## ordered AlAs0.2Sb0.8 (space group Cm, #8)
r2SCAN meta-GGA results
lowest optical phonon at the zone centre (negative if imaginary): 64.23 cm⁻¹

## TiMo2Al9 (space group Fmmm, #69)
DFT (PBEsol) results
lowest optical phonon at the zone centre (negative if imaginary): 75.56 cm⁻¹

## ScIrRhSi2 (space group I-4m2, #119)
HSE06 hybrid DFT results
lowest optical phonon at the zone centre (negative if imaginary): 128.9 cm⁻¹

## LaGa3Al (space group I4mm, #107)
DFT (PBEsol) results
lowest optical phonon at the zone centre (negative if imaginary): 59.01 cm⁻¹
resistivity from phonons at 300 K (in the basal plane): 19.84 μΩ cm
resistivity from phonons at 300 K (along c): 57.12 μΩ cm
electron-phonon coupling constant λ: 0.505
electrons' mean free path at 300 K: 6.836 nm